Simulation summary

Q: What does r2SCAN give for Cr3Ni in Cmmm?
A: The Re(ε) at 633 nm is 7.7 and the imaginary part of the dielectric function at 633 nm is 29.

Task: estimate the MACE-MPA-0 (machine-learned potential) result for CoRhCl6 in R-3.
Answer: mean atomic volume 19.6 Å³ per atom

Task: estimate the r²SCAN+rVV10 result for K12O3SI4 in No. 229.
Answer: quadrupole asymmetry parameter for iodine 0.00, I quadrupolar coupling magnitude 89.9 MHz and highest ν_NQR(I) 27.0 MHz

Task: estimate the r²SCAN with HSE06 band edges result for Lu on ZnS(110) (remark: this method failed a lab check: a barrier's change between two contacts on one III–V crystal; this method failed a lab check: a barrier's change between two nitrides or other such compounds on Si or Ge).
Answer: electron barrier height 0.56 eV and hole barrier height 2.80 eV